Calculated properties

Compound  Space group  Functional  Result
NaSrCdF6  P312  r2SCAN  hull distance 99 meV atom⁻¹; E_coh per atom 3.83 eV per atom; D(E_F) 0.91 per eV per atom; Sommerfeld constant without mass enhancement 19.35 mJ/(mol K²); volumetric mass density 3.86 g cm⁻³
Mn2Fe3Ga3  Pmmm  r2SCAN  hull distance 47 meV atom⁻¹; E_coh per atom 3.76 eV per atom; D(E_F) 0.51 per eV per atom; Sommerfeld constant without mass enhancement 9.68 mJ/(mol K²); volumetric mass density 7.80 g cm⁻³
AuSb4Te7  P-3m1  r2SCAN+rVV10  hull distance 22 meV atom⁻¹; E_coh per atom 2.81 eV per atom; D(E_F) 0.29 per eV per atom; Sommerfeld constant without mass enhancement 8.0 mJ/(mol K²); volumetric mass density 7.05 g cm⁻³; DFT+SOC formation energy -0.087 eV per atom
Ni15GaSb4  P4/mmm  r2SCAN  hull distance 26 meV atom⁻¹; E_coh per atom 4.27 eV per atom; D(E_F) 0.65 per eV per atom; Sommerfeld constant without mass enhancement 30.8 mJ/(mol K²); volumetric mass density 9.73 g cm⁻³; DFT+SOC formation energy -0.129 eV per atom